Within HSE06, orthorhombic ThPr2S5 (space group Pnma, No. 62) is found to have an ε∞ of 6.90, an index of refraction of 2.63, a birefringence Δn of 0.031, a sub-gap reflectivity R of 0.201 and an electronic polarisability of 30.4 Å³ per formula unit. monoclinic Au2ZnF8 (space group P2_1/c, No. 14) was studied in HSE06, where its ε∞ equals 2.63, its index of refraction equals 1.62, its birefringence Δn equals 0.197, its sub-gap reflectivity R equals 0.056 and its electronic polarisability equals 12.9 Å³ per formula unit. Rb4Nb2Si8O23 (space group P-1) was studied in HSE06, where its ε∞ equals 2.61, its index of refraction equals 1.61, its birefringence Δn equals 0.022, its sub-gap reflectivity R equals 0.055 and its electronic polarisability equals 45.6 Å³ per formula unit. Within r2SCAN, triclinic Zr3Y4O12 (space group P1, No. 1) is found to have an ε∞ of 4.26, an ionic permittivity of 16.8, an index of refraction of 2.06, a birefringence Δn of 0.047, a sub-gap reflectivity R of 0.121 and an electronic polarisability of 31.0 Å³ per formula unit. Within HSE06, WMoS4 (space group Cmm2) is found to have an ε∞ of 10.6, an index of refraction of 3.25, a birefringence Δn of 1.426, a sub-gap reflectivity R of 0.281 and an electronic polarisability of 20.0 Å³ per formula unit. CaGa2Sb2O7 (space group R32) was studied in HSE06, where its ε∞ equals 3.42, its index of refraction equals 1.85, its birefringence Δn equals 0.154, its sub-gap reflectivity R equals 0.089 and its electronic polarisability equals 20.3 Å³ per formula unit. monoclinic CsZn4BO11P2 (space group P2_1/m, No. 11) was studied in r2SCAN, where its ε∞ equals 2.60, its ionic permittivity equals 3.92, its index of refraction equals 1.61, its birefringence Δn equals 0.043, its sub-gap reflectivity R equals 0.055 and its electronic polarisability equals 23.2 Å³ per formula unit. Within r2SCAN, orthorhombic InLaOSe2 (space group Aem2, No. 39) (remark: has imaginary modes) is found to have an ε∞ of 7.31, an index of refraction of 2.70, a birefringence Δn of 0.071, a sub-gap reflectivity R of 0.212, an electronic polarisability of 18.8 Å³ per formula unit and a highest longitudinal-optic (LO) polar mode frequency of 516 cm-1. triclinic ScAg2SrF8 (space group P-1, No. 2) was studied in HSE06, where its ε∞ equals 4.59, its index of refraction equals 2.14, its birefringence Δn equals 1.440, its sub-gap reflectivity R equals 0.132 and its electronic polarisability equals 22.1 Å³ per formula unit. monoclinic Bi3SbSe6 (space group P2_1/m, No. 11) was studied in r2SCAN and r2SCAN+rVV10, where its ε∞ equals 14.5, its ionic permittivity equals 41.9, its index of refraction equals 3.81, its birefringence Δn equals 0.698, its sub-gap reflectivity R equals 0.342 and its electronic polarisability equals 57.2 Å³ per formula unit. Within r2SCAN, apatite-type strontium chlorovanadate is found to have an ε∞ of 3.33, an ionic permittivity of 7.44, an index of refraction of 1.83, a birefringence Δn of 0.013, a sub-gap reflectivity R of 0.085 and an electronic polarisability of 34.5 Å³ per formula unit. rhombohedral lithium iron(III) phosphate (space group R-3, No. 148) was studied in HSE06, where its ε∞ equals 3.01, its index of refraction equals 1.74, its birefringence Δn equals 0.008, its sub-gap reflectivity R equals 0.072 and its electronic polarisability equals 21.7 Å³ per formula unit. Within HSE06, tetragonal ZrLa2N2Se2 (space group I4/mmm, No. 139) is found to have an ε∞ of 8.23, an index of refraction of 2.87, a birefringence Δn of 0.036, a sub-gap reflectivity R of 0.233 and an electronic polarisability of 24.1 Å³ per formula unit. Within r2SCAN+U and HSE06, rhombohedral lanthanum ferrite (space group R-3c, No. 167) (remark: has imaginary modes) is found to have an ε∞ of 5.26, an ionic permittivity of 38.7, an index of refraction of 2.29, a birefringence Δn of 0.067, a sub-gap reflectivity R of 0.154 and an electronic polarisability of 8.52 Å³ per formula unit. Within HSE06, Na2PdF4 (space group P21/c) is found to have an ε∞ of 2.21, an index of refraction of 1.49, a birefringence Δn of 0.080, a sub-gap reflectivity R of 0.038 and an electronic polarisability of 6.45 Å³ per formula unit. Within r2SCAN and r2SCAN+rVV10, rhombohedral CaSrSe2 (space group R-3m, No. 166) is found to have an ε∞ of 4.92, an ionic permittivity of 5.58, an index of refraction of 2.22, a birefringence Δn of 0.001, a sub-gap reflectivity R of 0.143 and an electronic polarisability of 15.2 Å³ per formula unit. monoclinic barium thiocyanate (space group C2/c, No. 15) was studied in r2SCAN, where its ε∞ equals 3.14, its ionic permittivity equals 3.85, its index of refraction equals 1.77, its birefringence Δn equals 0.292, its sub-gap reflectivity R equals 0.077 and its electronic polarisability equals 15.2 Å³ per formula unit. Within r2SCAN and r2SCAN+rVV10, orthorhombic MgBaS2 (space group Cmcm, No. 63) (remark: has imaginary modes) is found to have an ε∞ of 4.41, an index of refraction of 2.10, a birefringence Δn of 0.032, a sub-gap reflectivity R of 0.126, an electronic polarisability of 13.2 Å³ per formula unit and a highest longitudinal-optic (LO) polar mode frequency of 448 cm-1. InAlS3 (space group Cmc21) was studied in HSE06, where its ε∞ equals 5.80, its index of refraction equals 2.41, its birefringence Δn equals 0.386, its sub-gap reflectivity R equals 0.171 and its electronic polarisability equals 15.4 Å³ per formula unit. monoclinic strontium thiocyanate (space group C2/c, No. 15) was studied in r2SCAN, where its ε∞ equals 3.24, its ionic permittivity equals 3.16, its index of refraction equals 1.80, its birefringence Δn equals 0.302, its sub-gap reflectivity R equals 0.082 and its electronic polarisability equals 13.7 Å³ per formula unit. Within r2SCAN, RbSbB2O6 (space group Pmn21) (remark: has imaginary modes) is found to have an ε∞ of 2.78, an index of refraction of 1.67, a birefringence Δn of 0.067, a sub-gap reflectivity R of 0.063, an electronic polarisability of 11.9 Å³ per formula unit and a highest longitudinal-optic (LO) polar mode frequency of 1510 cm-1. K2NiF4-type dicalcium silicate (space group I4/mmm, No. 139) was studied in r2SCAN, where its ε∞ equals 3.50, its ionic permittivity equals 11.3, its index of refraction equals 1.87, its birefringence Δn equals 0.006, its sub-gap reflectivity R equals 0.092 and its electronic polarisability equals 8.02 Å³ per formula unit. When Ca2SiO4 (larnite) is measured, the refractive index is 1.715 (at 589 nm, single tabulated value). When Ca2SiO4 (larnite, P21/c) is measured, the size of the birefringence is 0.023 (at 589 nm). Within r2SCAN and r2SCAN+rVV10, orthorhombic gallium(I) tetrachloroaluminate (space group Pnna, No. 52) is found to have an ε∞ of 3.25, an ionic permittivity of 13.3, an index of refraction of 1.80, a birefringence Δn of 0.063, a sub-gap reflectivity R of 0.082 and an electronic polarisability of 16.1 Å³ per formula unit. Within r2SCAN, weberite-type calcium pyroantimonate is found to have an ε∞ of 3.65, a lowest Γ-point optical vibrational wavenumber of 81 cm-1, a max. Gamma-point phonon frequency (incl. LO/TO splitting) of 841 cm-1 and an average polar-mode frequency ⟨ω⟩ of 132 cm-1.